DFT results

[SCAN] rock salt NbC: conventional cell volume = 89.56 Å³, number of formula units Z = 4
[optB86b-vdW] beta-TeI (C2/m): volume of the unit cell = 611.5 Å³, number of atoms in the cell = 16
[DFT-PBEsol] orthorhombic InBPAs (Ima2): unit cell volume = 600.1 Å³, number of atoms in the cell = 32, volume per atom = 18.75 Å³
[DFT-HSE06] cubic Sr16Ge15NbO48 (Fm-3m): cell volume V (320 atoms) = 3578 Å³, volume per atom = 11.18 Å³
[LDA+U] tetragonal Cu2ZnSnS4 (I-42m): volume of the unit cell = 298.4 Å³, number of formula units Z = 2, volume per atom = 18.65 Å³
[DFT-r2SCAN] rhombohedral NaBaY(BO3)2 (R-3): unit cell volume (hexagonal axes, Z = 6) = 889.0 Å³, volume per atom = 13.47 Å³
[DFT-r2SCAN] tetragonal La2Ru2Cd (P4/mbm): unit cell volume (Z = 2) = 234.6 Å³
[DFT-r2SCAN] triclinic W12TaMo (P-1): unit cell volume (Z = 1) = 224.1 Å³, volume per atom = 16.01 Å³
[DFT (LDA)] tetragonal HfNi4Al3 (P4/mmm): volume of the unit cell (8 atoms) = 99.25 Å³
[r2SCAN+U] orthorhombic MgMn2O(PO4)2 (Pnma): unit cell volume = 640.1 Å³, number of formula units Z = 4
[MACE-MPA-0 (machine-learned potential)] orthorhombic RuNbO4 (Cmmm): unit cell volume = 140.0 Å³, number of atoms in the cell = 12
[N12] tetragonal Ta4Ag7PdCu4 (I4mm): unit cell volume (32 atoms) = 498.9 Å³, volume per atom = 15.59 Å³